Computed values

LiIn<sub>5</sub> in P4/mmm was studied in PET-OMat-S (machine-learned potential), where its lowest zone-centre optic mode frequency (negative when imaginary) equals 14.07 1/cm.

Within MACE-MPA-0 (machine-learned potential), rhombohedral Ni<sub>3</sub>C ((0001) in-plane biaxial strain of +2.4%) is found to have a lowest zone-centre optic mode frequency (negative when imaginary) of 106.1 1/cm.

Within HISS+SOC, ZrVSn in P4/nmm is found to have a lowest zone-centre optic mode frequency (negative when imaginary) of 86.58 1/cm.

Ga3InP3Sb in Amm2 was studied in r²SCAN, where its lowest zone-centre optic mode frequency (negative when imaginary) equals 55.01 1/cm.

Within HSE, Sr<sub>2</sub>Cu<sub>2</sub>MgO<sub>2</sub>Se<sub>2</sub> in I4/mmm is found to have a lowest zone-centre optic mode frequency (negative when imaginary) of 61.67 1/cm.

Within GGA-PBEsol, NbWSiC<sub>3</sub> in P3m1 is found to have a lowest zone-centre optic mode frequency (negative when imaginary) of 81.52 1/cm.

Within HISS, SrMg<sub>2</sub>H<sub>6</sub> in P-31m ((11-20) in-plane biaxial strain of -2.25%) is found to have a lowest zone-centre optic mode frequency (negative when imaginary) of 97.20 1/cm.

Within SevenNet-0 (machine-learned potential), ordered Cd<sub>0.25</sub>Hg<sub>0.25</sub>Zn<sub>0.5</sub>S in Cm (pressurized to 4 GPa) is found to have a lowest zone-centre optic mode frequency (negative when imaginary) of 31.57 1/cm.

Within PET-MAD-S 1.6 (machine-learned potential), Li<sub>2</sub>RaGeSe<sub>4</sub> in I-42m ((001) in-plane biaxial strain of +1.6%) is found to have a lowest zone-centre optic mode frequency (negative when imaginary) of 52.82 1/cm.

Hf<sub>3</sub>Rh in Fm-3m was studied in GGA-PBEsol, where its lowest zone-centre optic mode frequency (negative when imaginary) equals 114.6 1/cm and its electronic MFP λ<sub>e</sub> (T = 300 K) equals 2.081 nm.

Within rVV10, Hg2Te2Se3S in Cm (-1.5% biaxial strain in the (001) plane) is found to have a lowest zone-centre optic mode frequency (negative when imaginary) of 11.44 1/cm.

Within r²SCAN, SrPd<sub>2</sub>SiP in I4mm is found to have a lowest zone-centre optic mode frequency (negative when imaginary) of 94.58 1/cm.

ZrW<sub>2</sub>S<sub>5</sub>Se in Cm ((001) plane strained biaxially by +2.25%, remaining dimensions unchanged) was studied in rVV10, where its lowest zone-centre optic mode frequency (negative when imaginary) equals 53.72 1/cm.

PtNiGe<sub>2</sub>Si<sub>2</sub> in R-3m (+2.4% strain along [0001], no Poisson relaxation) was studied in MACE-MPA-0 (machine-learned potential), where its lowest zone-centre optic mode frequency (negative when imaginary) equals 34.33 1/cm.

Sr<sub>2</sub>AgAu<sub>4</sub>Sb<sub>3</sub> in P-4m2 was studied in GGA-PBEsol, where its lowest zone-centre optic mode frequency (negative when imaginary) equals -34.87 1/cm.

Within PET-OMat-S (machine-learned potential), ordered Sr<sub>0.5</sub>Ca<sub>0.5</sub>IrFeGe<sub>2</sub> in C222 is found to have a lowest zone-centre optic mode frequency (negative when imaginary) of 72.58 1/cm.

LiYNiSi in F-43m (in the unit cell of LiYPdSi) was studied in r²SCAN, where its lowest zone-centre optic mode frequency (negative when imaginary) equals 116.5 1/cm.

RbK2TlBr4 in P2/m (+2.4% (001) biaxial strain) was studied in r²SCAN, where its lowest zone-centre optic mode frequency (negative when imaginary) equals 29.77 1/cm, its relative permittivity ε<sub>r</sub> (electronic contribution, averaged over directions) equals 2.808 and its mean long-wavelength refractive index equals 1.676.

Within HSEsol, Hf<sub>2</sub>Ti<sub>2</sub>O in P4/mmm is found to have a lowest zone-centre optic mode frequency (negative when imaginary) of 137.8 1/cm.

ordered Mg<sub>2</sub>PdSn<sub>0.5</sub>Ge<sub>0.5</sub> in P-6m2 was studied in PET-MAD-S 1.6 (machine-learned potential), where its lowest zone-centre optic mode frequency (negative when imaginary) equals 64.88 1/cm.

Pb2CuReO6 in Fm-3m was studied in PET-OMat-S (machine-learned potential), where its lowest zone-centre optic mode frequency (negative when imaginary) equals -159.7 1/cm.

Within PET-MAD-S 1.6 (machine-learned potential), KMgBiCl6 in P312 is found to have a lowest zone-centre optic mode frequency (negative when imaginary) of 35.57 1/cm.

MgBiO<sub>3</sub> in R-3 was studied in HSE, where its lowest zone-centre optic mode frequency (negative when imaginary) equals 99.08 1/cm.

ZrSi2-type HfGe<sub>2</sub> (+2% strain along [001], no Poisson relaxation) was studied in r²SCAN, where its lowest zone-centre optic mode frequency (negative when imaginary) equals 63.64 1/cm.

ordered Ga<sub>0.75</sub>Al<sub>0.25</sub>As<sub>0.25</sub>Sb<sub>0.75</sub> in Pmm2 ((100) in-plane biaxial strain of -1.2%) was studied in GGA-PBEsol, where its lowest zone-centre optic mode frequency (negative when imaginary) equals 48.44 1/cm.

Within r²SCAN, Sc2ZnGeN4 in I-4 (+0.8% biaxial strain in the (110) plane) is found to have a lowest zone-centre optic mode frequency (negative when imaginary) of 174.7 1/cm, a relative permittivity ε<sub>r</sub> (electronic contribution, averaged over directions) of 6.083 and a mean long-wavelength refractive index of 2.466.

HfPtSe<sub>2</sub>Te<sub>2</sub> in Pm was studied in rVV10, where its lowest zone-centre optic mode frequency (negative when imaginary) equals 49.24 1/cm.

Within r²SCAN, CrB-type YGe in Cmcm (-1.2% uniaxial strain along [100]) is found to have a lowest zone-centre optic mode frequency (negative when imaginary) of 109.7 1/cm.

GeSi3 in P2/m (-0.5% biaxial strain in the (010) plane) was studied in optB88-vdW, where its lowest zone-centre optic mode frequency (negative when imaginary) equals 78.42 1/cm.

Within MACE-MPA-0 (machine-learned potential), CsZn4P2As in P4/mmm is found to have a lowest zone-centre optic mode frequency (negative when imaginary) of 42.54 1/cm.

Within GGA-PBEsol, SrHfO<sub>3</sub> in Cmcm ((001) in-plane biaxial strain of -1.5%) is found to have a lowest zone-centre optic mode frequency (negative when imaginary) of 63.94 1/cm, a relative permittivity ε<sub>r</sub> (electronic contribution, averaged over directions) of 4.450 and a mean long-wavelength refractive index of 2.109.

Ga<sub>3</sub>B<sub>2</sub>As<sub>5</sub> in Imm2 was studied in PET-OMat-S+D3(BJ) (machine-learned potential), where its lowest zone-centre optic mode frequency (negative when imaginary) equals 56.60 1/cm.